DFT results

formula, space group, case, functional, result
Ba2Pt3O8, "C2/m, No. 12", compare: mixture, PBE against the same mixture, PBE energy relative to the mixture of competing phases 14 meV atom⁻¹
B2AsSb, "R3m, No. 160", +0.75% strain applied along the [0001] axis, DFT (PBEsol), mh* (harmonic average over directions) 0.224 m_0; Hill-averaged shear modulus GH 100.6 GPa; Young's modulus (Voigt–Reuss–Hill average) 234.0 GPa; single-crystal elastic constant C11 259.7 GPa; single-crystal elastic constant C12 49.28 GPa
TiNbN, "P3m1, No. 156", -, PET-OMat-S (machine-learned potential), formation energy from the elements -1.1 eV atom⁻¹
Ca4NH5, "Immm, No. 71", -, r2SCAN meta-GGA, magnetic moment per atom 0.0 Bohr magnetons per atom